Computed values

## Zn3In2S6 (P3m1)
r2SCAN+rVV10 results
electron effective mass in the ab plane: 0.21 m0
electron effective mass along c: 0.18 m0

## orthorhombic rubidium iron chromium selenide (Rb$_2$FeCrSe$_4$) (Fddd, #70)
r2SCAN+rVV10 results
m$_e$* along b: 1.6 m0
electron effective mass along the a axis: 1.6 m0

## orthorhombic calcium bismuth sulfide (CaBi$_2$S$_4$) (Pnma, #62)
r2SCAN+rVV10 results
m$_e$* along b: 0.33 m0
electron effective mass along the a axis: 0.81 m0
electron effective mass along c: 3.0 m0

## rhombohedral ordered ZnTe$_{0.2}$Se$_{0.8}$ (R3m, #160)
DFT-r2SCAN results
electron effective mass in the ab plane: 0.13 m0
electron effective mass along c: 0.13 m0

## monoclinic lithium calcium uranium selenide (Li$_2$CaUSe$_4$) (P2/m, #10)
DFT-r2SCAN results
electron effective mass along c: 2.0 m0
m$_e$* along b: 2.3 m0

## thortveitite-type Mn$_2$P$_2$O$_7$
r2SCAN+U results
electron effective mass along the a axis: 0.48 m0
m$_e$* along b: 0.51 m0
m$_e$* (⊥ ab): 0.54 m0

## K2NdP5O15 (Cc)
DFT-r2SCAN results
CB effective mass m$_e$* at 10° from the a* direction: 0.53 m0
effective mass of electrons in the plane perpendicular to that direction: 0.56 m0

## Ca3 Na2 S6 U1 (C2/m, monoclinic)
DFT-r2SCAN results
electron effective mass m$_e$* at 7° from c: 3.3 m0
m$_e$* along b: 14 m0
CB effective mass m$_e$* at 7° from the a* direction: 43 m0

## orthorhombic barium lead mercury fluoride (BaPb$_2$HgF$_8$) (Pmmm, #47)
DFT-r2SCAN results
electron effective mass along the a axis: 0.74 m0
m$_e$* along b: 0.93 m0
electron effective mass along c: 1.2 m0

## La5MnOs3O16 (P-1)
r2SCAN+U results
electron effective mass at 17° from the normal to the ac plane: 1.6 m0
electron effective mass along a direction 17° from [100]: 1.7 m0

## orthorhombic calcium magnesium phosphide (Ca$_2$MgP$_2$) (Cmc2$_1$, #36)
DFT-r2SCAN results
electron effective mass along the a axis: 0.19 m0
electron effective mass along c: 0.98 m0
m$_e$* along b: 1.1 m0

## orthorhombic barium tin oxide (Ba$_3$Sn$_2$O$_7$) (Cmmm, #65)
r2SCAN+rVV10 results
electron effective mass along the a axis: 0.32 m0
electron effective mass along c: 0.34 m0
m$_e$* along b: 0.38 m0